First-principles data

tetragonal cesium azide (space group I4/mcm, no. 140) was studied in DFT (r2SCAN), where its √⟨u²⟩ per Cartesian component for Cs at 0 K equals 0.053 Å and its √⟨u²⟩ per Cartesian component for N at 0 K equals 0.085 Å.
Within r2SCAN+rVV10, Pr2BC (space group C2/m) is found to have a √⟨u²⟩ per Cartesian component for Pr at 0 K of 0.036 Å, a √⟨u²⟩ per Cartesian component for B at 0 K of 0.061 Å and a √⟨u²⟩ per Cartesian component for C at 0 K of 0.060 Å.
CaAsP (space group Pm, no. 6) was studied in DFT (r2SCAN), where its √⟨u²⟩ per Cartesian component for Ca at 0 K equals 0.052 Å, its √⟨u²⟩ per Cartesian component for As at 0 K equals 0.044 Å and its √⟨u²⟩ per Cartesian component for P at 0 K equals 0.053 Å.
Sr4P2Te (space group Fd-3m, no. 227) was studied in r2SCAN+rVV10, where its √⟨u²⟩ per Cartesian component for Sr at 0 K equals 0.048 Å, its √⟨u²⟩ per Cartesian component for P at 0 K equals 0.057 Å and its √⟨u²⟩ per Cartesian component for Te at 0 K equals 0.047 Å.
Within r2SCAN+U, quadruple perovskite Fe4Cu3TbO12 is found to have a √⟨u²⟩ per Cartesian component for Tb at 0 K of 0.035 Å, a √⟨u²⟩ per Cartesian component for Cu at 0 K of 0.036 Å, a √⟨u²⟩ per Cartesian component for Fe at 0 K of 0.038 Å and a √⟨u²⟩ per Cartesian component for O at 0 K of 0.054 Å.
Ca5Sb3 (space group P63/mcm, no. 193) was studied in r2SCAN+rVV10, where its √⟨u²⟩ per Cartesian component for Ca at 0 K equals 0.058 Å and its √⟨u²⟩ per Cartesian component for Sb at 0 K equals 0.040 Å.
Within DFT (r2SCAN), RuSi2 (space group Cmce, no. 64) is found to have a √⟨u²⟩ per Cartesian component for Ru at 0 K of 0.029 Å and a √⟨u²⟩ per Cartesian component for Si at 0 K of 0.044 Å.
Within r2SCAN+U, KCr(SO4)2 (space group P-3) is found to have a √⟨u²⟩ per Cartesian component for K at 0 K of 0.068 Å, a √⟨u²⟩ per Cartesian component for Cr at 0 K of 0.039 Å, a √⟨u²⟩ per Cartesian component for S at 0 K of 0.041 Å and a √⟨u²⟩ per Cartesian component for O at 0 K of 0.062 Å.
SrAl4O7 (space group C2/c) was studied in DFT (r2SCAN), where its √⟨u²⟩ per Cartesian component for Sr at 0 K equals 0.041 Å, its √⟨u²⟩ per Cartesian component for Al at 0 K equals 0.044 Å and its √⟨u²⟩ per Cartesian component for O at 0 K equals 0.057 Å.
Within r2SCAN+U, NiMg3O4 (space group Cmmm, no. 65) is found to have a √⟨u²⟩ per Cartesian component for Mg at 0 K of 0.047 Å, a √⟨u²⟩ per Cartesian component for Ni at 0 K of 0.037 Å and a √⟨u²⟩ per Cartesian component for O at 0 K of 0.051 Å.
RbSeF5 (space group Pnma) was studied in DFT (r2SCAN), where its √⟨u²⟩ per Cartesian component for Rb at 0 K equals 0.057 Å, its √⟨u²⟩ per Cartesian component for Se at 0 K equals 0.047 Å and its √⟨u²⟩ per Cartesian component for F at 0 K equals 0.077 Å.
Within DFT (r2SCAN), Ba2P2O7 (space group Pnma) is found to have a √⟨u²⟩ per Cartesian component for Ba at 0 K of 0.037 Å, a √⟨u²⟩ per Cartesian component for P at 0 K of 0.043 Å and a √⟨u²⟩ per Cartesian component for O at 0 K of 0.063 Å.